DFT results

Q: What does DFT (r2SCAN) give for Hg3(AsO4)2 (R-3m)?
A: The unit-cell volume (hexagonal axes) is 496.9 Å³ and the number of formula units Z is 3.

Task: estimate the r2SCAN+rVV10 result for TlLaHf2S6 (Pmn21).
Answer: unit-cell volume (20 atoms) 457.2 Å³

Q: What does HISS give for Ag3AuAl (Cm, #8)?
A: The volume of the conventional unit cell is 170.8 Å³, the number of atoms in the cell is 10 and the volume per atom is 17.08 Å³.

Q: What does MACE-MPA-0 (machine-learned potential) give for pyrophanite (MnTiO3)?
A: The unit cell volume (hexagonal axes, Z = 6) is 342.6 Å³.